Computed values

Within GAM, the orthorhombic SnGeSi(010) surface in Imma (film thickness: 4.2 Å, termination: H) is found to have a calculated minimum direct band gap of 0.698 eV. Within DFT-HSE06, the N vacancy paired with Al on the Si site in orthorhombic Si₂N₂O (disilicon dinitride oxide) in Cmc2₁ (remark: Al_Si–v_N can rearrange into a lower defect; v_N(0) can rearrange into a lower defect; v_N can rearrange into a lower defect) is found to have a pairing energy for E_F = E_v + E_g/2 (energy released on pairing) of 1.44 eV and a pairing energy for neutral pair from neutral constituents (energy released on pairing) of 3.96 eV. rhombohedral AuCuPdLa in R3m was studied in DFT-r2SCAN, where its 3d orbital population per Cu atom (occupied states) equals 9.8, its mean energy of the filled copper 3d states measured from the Fermi level equals -2.47 eV, its 5d orbital population per Au atom (occupied states) equals 9.6 and its mean energy of the filled gold 5d states measured from the Fermi level equals -5.01 eV. orthorhombic NiHf₄N₂ in Cmcm was studied in DFT-r2SCAN, where its density of states at the Fermi level equals 0.48 per eV per atom. Within r²SCAN+U, elpasolite CrNaRb₂F₆ is found to have a 4p orbital population per Rb atom (occupied states) of 6.0, a rubidium 4p band centre (filled states only, valence band top at zero) of -8.67 eV, a 3d orbital population per Cr atom (occupied states) of 3.9, a chromium 3d band centre (filled states only, valence band top at zero) of -1.99 eV, a 2p orbital population per F atom (occupied states) of 5.7 and a fluorine 2p band centre (filled states only, valence band top at zero) of -3.32 eV. the tetragonal Ni₄PdPt₃(110) surface in P4mm (7.6 Å thick film) was studied in MACE-MPA-0 (machine-learned potential), where its surface energy σ equals 1.98 J m⁻². Electrons in the conduction band of beta-trisilicon tetranitride in P6₃/m was studied in r²SCAN + SOC, where its max. power factor/τ (Seebeck magnitude ≥ 100 μV/K, T = 300 K) equals 5.7 ×10¹⁰ W/(m K² s). Electrons in the conduction band of hexagonal Nb₂SrBa₃O₉ in P6₃/mmc was studied in r²SCAN + SOC, where its thermopower at 600 K for a doping level of 1e+18 cm⁻³ equals -752 uV/K, its thermopower at 600 K for a doping level of 1e+19 cm⁻³ equals -554 uV/K, its thermopower at 600 K for a doping level of 1e+20 cm⁻³ equals -356 uV/K and its thermopower at 600 K for a doping level of 1e+21 cm⁻³ equals -165 uV/K. Within DFT-r2SCAN, orthorhombic BaZn₂B₂O₆ in P2₁2₁2₁ (T = 300 K) is found to have a force from third-order IFCs as % of that from second-order IFCs at classical thermal displacements of 15. Within SevenNet-l3i5 (machine-learned potential), orthorhombic PbTiZrN₂ in Cmcm (remark: doubtful: it relaxed to a cell whose proportions differ from the given one's by over 8%; without LO-TO splitting) is found to have an ω_max(Γ) of 671 cm⁻¹. Within r²SCAN+rVV10, tetragonal Hg₂AgBSe₄ in I4̄ is found to have an average on-site harmonic force constant for silver of 59 N/m, an average on-site harmonic force constant for mercury of 63 N/m, an average on-site harmonic force constant for boron of 168 N/m and an average on-site harmonic force constant for selenium of 142 N/m. Within r²SCAN+rVV10, monoclinic AuSbSe in Pc is found to have a 5d orbital population per Au atom (occupied states) of 9.5, a gold 5d band centre (filled states only, valence band top at zero) of -4.72 eV, a 5s orbital population per Sb atom (occupied states) of 1.8, an antimony 5s band centre (filled states only, valence band top at zero) of -9.02 eV, a 5p orbital population per Sb atom (occupied states) of 3.1 and an antimony 5p band centre (filled states only, valence band top at zero) of -3.28 eV. Within DFT-PBEsol, tetragonal Al₄NPSbAs in I4̄ is found to have a cell volume per atom of 19.4 Å3/atom. Within r²SCAN with HSE06 band edges, antisite As on the F sublattice in tetragonal MgBaAsF in P4/nmm (remark: further charges may be stable) is found to have an E(2+/+) - E_VBM of 0.43 eV, an E_CBM - E(2+/+) of 1.77 eV, an E(+/0) - E_VBM of 0.83 eV, an E_CBM - E(+/0) of 1.37 eV, an E(0/2-) - E_VBM of 2.01 eV and an E_CBM - E(0/2-) of 0.19 eV. Within HSE06 + SOC, WMo3Se4S4 in P3m1 is found to have an undoped Seebeck coefficient at 600 K of -202 uV/K and an undoped Seebeck coefficient at 900 K of -133 uV/K. cubic Hg₂Mg₂SF₆ in Fd3̄m was studied in DFT-r2SCAN, where its calculated smallest same-k valence-to-conduction gap with SOC equals 3.26 eV. Within vdW-DF-cx, MnPtSi2 in P21 (spins ferromagnetic) is found to have an electronic density of states near the Fermi level (within about 0.2 eV) of 0.318 states/eV per atom, a spin polarization ratio near the Fermi energy of -36.89 % and a highest spin magnetic moment among all atomic sites of 1.109 μB. monoclinic Zn₁₀PtPd in C2/m was studied in AM05, where its electronic density of states near the Fermi level (within about 0.4 eV) equals 0.246 states/eV per atom. Within DFT-r2SCAN, monoclinic CuCa₂TeO₆ in P2₁/c is found to have an energy above hull (E_hull) of 31 meV atom⁻¹, a cohesion energy of 4.76 eV/atom, a ρ_calc of 5.19 g/cm³ and a formation energy with SOC of -2.019 eV/atom. Within DFT-r2SCAN, cubic Y₃RbF₁₀ in Fm3̄m is found to have an ω_max of 543 cm⁻¹, a highest LO phonon frequency at Γ of 543 cm⁻¹, an average phonon frequency of 251 cm⁻¹, a Debye temperature from the mean phonon frequency of 481 K, a largest phonon band gap of 54 cm⁻¹ and a vibrational zero-point energy of 46.6 meV atom⁻¹. Within DFT-r2SCAN, orthorhombic Pb₂BaF₆ in Immm (pressure: 10 GPa) is found to have a min. optical phonon freq. at Γ (imag. as negative) of 64.72 cm⁻¹, a direction-averaged optical dielectric constant of 2.972 and a mean long-wavelength refractive index of 1.724. Within r²SCAN + SOC, hexagonal GaRu₃Y₂ in P6₃/mmc is found to have a spin-only saturation magnetization μ₀M_s of 0.23 T. a-Ti₃Si₂ was studied in DFT-r2SCAN (remark: a learned potential made the glass), where its density d equals 4.27 g/cm³. Within DFT-r2SCAN, trigonal CuAgGeF₆ in P3̄1c is found to have an electric field gradient V_zz at Ag of 0.80 ×10²¹ V/m², an EFG asymmetry parameter η at the Ag site of 0.00, an electric field gradient V_zz at Cu of 3.29 ×10²¹ V/m², an EFG asymmetry parameter η at the Cu site of 0.00, a Cu quadrupolar coupling constant C_Q (absolute value) of 17.5 MHz and a highest pure quadrupole resonance frequency of copper of 8.76 MHz.